formula	symmetry	functional	result
Ge3Si	P-4m2, tetragonal	r2SCANh	unit cell volume 87.52 Å³; number of formula units Z 1
Al4PAs3	Pmm2, orthorhombic	DFT (PBE)	unit cell volume 182.6 Å³; number of atoms in the cell 8
CdBON	R-3c, rhombohedral	DFT (r2SCAN)	unit cell volume (hexagonal axes, 72 atoms) 774.7 Å³
In5Ga3As8	C2/m, monoclinic	DFT (PBEsol)	unit cell volume 674.2 Å³; number of formula units Z 2
Ga5AlP3As3	Pmm2, orthorhombic	GFN1-xTB (tight binding)	unit cell volume (Z = 1) 274.3 Å³
CaPdNiAl5	Imm2, orthorhombic	SevenNet-0 (machine-learned potential)	unit cell volume (Z = 2) 283.7 Å³; volume per atom 17.73 Å³
Ga2Al3P2As3	Imm2, orthorhombic	revTPSS	unit cell volume (20 atoms) 438.1 Å³
Y2TeSe3	P-4m2	DFT (r2SCAN)	unit cell volume 147.5 Å³; number of atoms in the cell 6; volume per atom 24.59 Å³